{"formula": "Cr₂Mn₂Ir₃Pt", "sg": "P-4m2, no. 115", "xc": "DFT-r2SCAN", "net spin moment [μB per atom]": 0.21}
{"formula": "Zn2Ta2NF11", "sg": "P4/mmm", "xc": "DFT-HSE06", "net spin moment [μB per atom]": 0.00}
{"formula": "Pt₃Ni₄Cu", "sg": "I4/mmm, no. 139", "xc": "DFT-PBEsol", "net spin moment [μB per atom]": 0.40}
{"formula": "calcite-type FeBO₃", "xc": "r2SCAN+U", "net spin moment [μB per atom]": 0.00}